[phonons alone in r²SCAN, at 300 K] Sc2Mg6N (P-3m1), spin-orbit: if heavy: phonon-limited resistivity at 300 K in r2SCAN, with any correction for spin-orbit coupling = 12.44 μΩ cm, mean free path of electrons at 300 K in r2SCAN, with any correction for spin-orbit coupling = 15.4 nm
[HSE06] hexagonal Mn6NiBi2 (No. 189), (10-10) in-plane biaxial strain of -2%: magnetic moment = 0.05 μB per atom
[r²SCAN] ZrIr3/ZnO(0001) interface: interface energy = -0.85 J/m²
[HSE06] AlAs, migration of the Se_As–V_As pair, charge state -2: migration barrier (in all three dimensions) = 2.74 eV, top of the highest hop in which the guest moves = 2.39 eV
[PBEsol] tetragonal Ca4S3Se (No. 123): volume = 23.2 Å³ per atom
[r²SCAN] Nb5Bi (P42/mmc): magnetic moment = 0.00 μB per atom
[r²SCAN+U] Co2Sc2O7 (I41/a): Neel temperature = 5.0 K, mean field temperature = 22 K, Curie Weiss temperature = -62 K, magnon bandwidth = 20 meV, fastest magnon speed = 7.9 km/s
[HSE06 with spin–orbit coupling] K3Ag3As2 (R-3m): undoped conductivity over relaxation time (900 K) = 0.00042 ×10¹⁸ per Ω m s
[PBEsol] rhombohedral CdHg2ZnS4 (No. 160): elastic constant C33 = 108.7 GPa, elastic constant C44 = 16.53 GPa, Poisson's ratio (Hill average) = 0.366, longitudinal speed of sound in a polycrystal = 3.765 km/s, transverse speed of sound in a polycrystal = 1.730 km/s, elastic Debye temperature = 202.4 K
[r²SCAN] orthorhombic Pd6PtAu5 (No. 71): electrons per atom (filled shells, Pd 4d) = 9.4, band centre from the Fermi level (filled shells, Pd 4d) = -2.14 eV, electrons per atom (filled shells, Pt 5d) = 9.0, band centre from the Fermi level (filled shells, Pt 5d) = -2.56 eV, electrons per atom (filled shells, Au 5d) = 9.7, band centre from the Fermi level (filled shells, Au 5d) = -3.98 eV
[PBEsol, with HSE06's band energies] tetragonal LiPN2 (No. 122): acoustic phonons' share of the electrons' resistance, to the nearest 5% = 20 %, momentum relaxation time of electrons = 77 fs, electron mobility from full matrix elements, along the best axis = 320 cm²/(V s), size of the Seebeck coefficient with 10¹⁸ electrons per cm³, by that model = 340 μV/K, electrons' density-of-states mass on HSE06's bands = 0.44 mₑ, acoustic phonons' share of the holes' resistance, to the nearest 5% = 15 %
[r²SCANh] Ba2AgO3 (Immm): formation energy = -2.01 eV per atom